First-principles data

We ran DFT-r2SCAN on BiO₁₂Tl₂W₃ in No. 166 and found that its Bi 6p PDOS per atom integrated over occupied states is 1.1, its band center ε_6p − EF of occupied Bi states is -5.12 eV, its W 5d PDOS per atom integrated over occupied states is 3.0, its band center ε_5d − EF of occupied W states is -5.61 eV, its O 2p PDOS per atom integrated over occupied states is 4.8 and its band center ε_2p − EF of occupied O states is -3.75 eV.

We ran DFT-r2SCAN on La2NiPdSb2 in P-6m2 and found that its imaginary part of the interband dielectric function at 0.5 eV is 1.1, its imaginary part of the interband dielectric function at 0.75 eV is 3.9, its imaginary part of the interband dielectric function at 1 eV is 28, its imaginary part of the interband dielectric function at 1.25 eV is 21, its imaginary part of the interband dielectric function at 1.5 eV is 24 and its imaginary part of the interband dielectric function at 2 eV is 16.

When NbPd₃ on Si(111) is calculated with r²SCAN with HSE06 band edges (remark: this method failed its lab check), the Schottky barrier Φn is 0.58 eV and the Schottky barrier Φp is 0.54 eV.

We ran DFT-r2SCAN on Al₁₅Er₄Y in No. 166 and found that its mean atoms-in-molecules (AIM) charge on Er is 1.17 e, its mean atoms-in-molecules (AIM) charge on Y is 1.32 e and its mean atoms-in-molecules (AIM) charge on Al is -0.40 e.